{"formula": "InAl3As3Sb", "sg": "Amm2", "xc": "SevenNet-l3i5 (machine-learned potential)", "unit cell volume [Å³]": 430.9, "number of atoms in the cell": 16}
{"formula": "B6N5As", "sg": "P-62m", "xc": "rev-vdW-DF2", "unit cell volume (Z = 1) [Å³]": 124.1, "volume per atom [Å³]": 10.34}
{"formula": "trigonal Mo3HfS7Te", "sg": "P3m1, No. 156", "xc": "r2SCAN+D3(BJ)", "unit cell volume [Å³]": 235.7, "number of formula units Z": 1, "volume per atom [Å³]": 19.64}
{"formula": "tetragonal GeAs", "xc": "r2SCAN", "unit cell volume [Å³]": 81.56, "number of atoms in the cell": 4}
{"formula": "rock-salt CaTe", "sg": "Fm-3m", "xc": "PET-OMat-S (machine-learned potential)", "unit cell volume (Z = 4) [Å³]": 262.1}
{"formula": "monoclinic Ti4CuSi4", "sg": "C2/m, No. 12", "xc": "MACE-MPA-0 (machine-learned potential)", "unit cell volume (Z = 2) [Å³]": 259.4, "volume per atom [Å³]": 14.41}
{"formula": "orthorhombic Pt6CoAl2", "sg": "Fmmm, No. 69", "xc": "PBEsol", "unit cell volume [Å³]": 506.9, "number of atoms in the cell": 36}
{"formula": "Y2Co2In3", "sg": "C2/m", "xc": "r2SCAN", "unit cell volume [Å³]": 296.1, "number of formula units Z": 2}
{"formula": "rhombohedral In2GaAlP4", "sg": "R3m, No. 160", "xc": "GFN1-xTB (tight binding)", "unit cell volume (hexagonal axes) [Å³]": 573.2, "number of formula units Z": 3}
{"formula": "trigonal Ti4Ta9V5Ge6C12", "sg": "P3m1, No. 156", "xc": "r2SCAN", "unit cell volume [Å³]": 443.9, "number of atoms in the cell": 36, "volume per atom [Å³]": 12.33}
{"formula": "CuPt-type PdAg", "xc": "r2SCAN", "unit cell volume (hexagonal axes, Z = 3) [Å³]": 95.70, "volume per atom [Å³]": 15.95}
{"formula": "tetragonal Li2CdGeTe4", "sg": "I-42m, No. 121", "xc": "r2SCAN", "unit cell volume (Z = 2) [Å³]": 499.0}
{"formula": "tetragonal TaAu8", "sg": "I4/mmm, No. 139", "xc": "EAM (force field)", "remark": "doubtful: it relaxed to a cell whose proportions differ from the given one's by over 8%", "unit cell volume [Å³]": 315.9, "number of atoms in the cell": 18}
{"formula": "Al3P2Sb", "sg": "P3m1", "xc": "PBEsol", "unit cell volume (6 atoms) [Å³]": 139.0}
{"formula": "tetragonal LiBa2CuO4", "sg": "P4/mmm, No. 123", "xc": "PBEsol", "unit cell volume (Z = 1) [Å³]": 118.9}
{"formula": "CsNa2Pb2Cl7", "sg": "P4/mmm", "xc": "r2SCAN", "unit cell volume (Z = 1) [Å³]": 369.8}
{"formula": "rhombohedral Ba3W2O9", "sg": "R-3m, No. 166", "xc": "PET-MAD-S 1.6+D3(BJ) (machine-learned potential)", "unit cell volume (hexagonal axes, 42 atoms) [Å³]": 589.2}
{"formula": "cubic Pb7SnS8", "sg": "Fm-3m, No. 225", "xc": "LDA", "unit cell volume [Å³]": 1554, "number of atoms in the cell": 64}
{"formula": "ZnNiSb2F16", "sg": "P21/c", "xc": "r2SCAN+rVV10", "unit cell volume (40 atoms) [Å³]": 521.6}
{"formula": "cubic Zr3SnH", "sg": "Pm-3m, No. 221", "xc": "r2SCAN+SOC", "unit cell volume [Å³]": 89.93, "number of atoms in the cell": 5}
{"formula": "monoclinic Pb2Si4C5Ge", "sg": "Pm, No. 6", "xc": "PET-MAD-S 1.6 (machine-learned potential)", "unit cell volume (12 atoms) [Å³]": 172.6, "volume per atom [Å³]": 14.38}
{"formula": "TiAl2", "sg": "Pmmn", "xc": "r2SCAN", "unit cell volume [Å³]": 98.28, "number of atoms in the cell": 6, "volume per atom [Å³]": 16.38}
{"formula": "tetragonal Y17Zr2N21", "sg": "P4mm, No. 99", "xc": "r2SCAN", "unit cell volume [Å³]": 586.8, "number of formula units Z": 1, "volume per atom [Å³]": 14.67}
{"formula": "cubic Rb2SrOsO6", "sg": "Fm-3m, No. 225", "xc": "HSE06", "unit cell volume (Z = 4) [Å³]": 649.2}